First-principles data

- Rb$_3$CuO$_3$ (P2$_1$/c), temperature: 300: r2SCAN+U lattice thermal conductivity in its best direction at 300 K by the Boltzmann equation in r2SCAN+U 1.01 W/(m K), mean lattice thermal conductivity with one isotope of each element at 300 K by the Boltzmann equation in r2SCAN+U 0.85 W/(m K), share of the heat-carrying phonons' scattering that is by four-phonon collisions at 300 K by the Boltzmann equation in r2SCAN+U 15.0 %, free path beyond which half of the heat is carried at 300 K by the Boltzmann equation in r2SCAN+U 7.5 nm, lattice thermal conductivity along a at 300 K by the Boltzmann equation in r2SCAN+U 0.82 W/(m K), lattice thermal conductivity along b at 300 K by the Boltzmann equation in r2SCAN+U 0.91 W/(m K)
- LuCuO$_2$ (P6$_3$/mmc), temperature: 300: r2SCAN+U lattice thermal conductivity in its best direction at 300 K by the Boltzmann equation in r2SCAN+U 23.91 W/(m K), mean lattice thermal conductivity with one isotope of each element at 300 K by the Boltzmann equation in r2SCAN+U 21.99 W/(m K), share of the heat-carrying phonons' scattering that is by four-phonon collisions at 300 K by the Boltzmann equation in r2SCAN+U 9.8 %, free path beyond which half of the heat is carried at 300 K by the Boltzmann equation in r2SCAN+U 175.7 nm, lattice thermal conductivity along a at 300 K by the Boltzmann equation in r2SCAN+U 20.60 W/(m K), lattice thermal conductivity along b at 300 K by the Boltzmann equation in r2SCAN+U 20.60 W/(m K)
- Cu2Pd3O5 (Cccm), temperature: 300: r2SCAN+U (remark: without scattering by spins) lattice thermal conductivity in its best direction at 300 K by the Boltzmann equation in r2SCAN+U 59.01 W/(m K), mean lattice thermal conductivity with one isotope of each element at 300 K by the Boltzmann equation in r2SCAN+U 55.40 W/(m K), lattice thermal conductivity along a at 300 K by the Boltzmann equation in r2SCAN+U 59.01 W/(m K), lattice thermal conductivity along b at 300 K by the Boltzmann equation in r2SCAN+U 41.34 W/(m K), lattice thermal conductivity along c at 300 K by the Boltzmann equation in r2SCAN+U 55.74 W/(m K)